Fm-3m LaN(100) on P63/mmc MoS2(0001); r2SCAN+rVV10; W_sep 0.684 J/m2; minimum atom–atom distance between film and substrate 3.22 Å; interface dipole potential step ΔV -1.58 eV
Ca8Pd6Sr in R-3; r2SCAN; spectral width of the hyperbolic regime 0.00 eV; mean ε2 over 800–2500 nm (interband only, no Drude term) 36
β-silicon carbide, C–N complex (C_{Si}–N_{C}); HSE06; binding energy for C_{Si}⁰ + N_{C}⁺¹ -> (C_{Si}–N_{C})⁺¹ (positive = bound) 0.05 eV; binding energy for C_{Si}⁰ + N_{C}⁺¹ + e⁻ -> (C_{Si}–N_{C})⁰ (positive = bound) 0.53 eV
AuCuMgPd in F-43m; r2SCAN; N_4d(E_F) of Pd in states/(eV·Pd atom) 0.22; N_3d(E_F) of Cu in states/(eV·Cu atom) 0.10; N_5d(E_F) of Au in states/(eV·Au atom) 0.072
GeSe monolayer/Cu3Au (111) interface; r2SCAN+rVV10; unrelaxed work of adhesion 1.07 J/m2; interlayer distance 2.56 Å; contact work function 5.07 eV; vacuum level shift on adding the 2D layer -0.539 eV
F5HK6 in C2/m; r2SCAN; energy above the ground-state hull 2 meV per atom; atomisation energy per atom 3.47 eV atom⁻¹; D_calc 2.38 g cm⁻³
SiGe7 in P-4m2; HSE06; volume 22.5 A^3/atom
AgAl3Sn2Y3 in P-62m; r2SCAN; R(450 nm) 55 %; R(550 nm) 53 %; R(633 nm) 55 %; R(650 nm) 56 %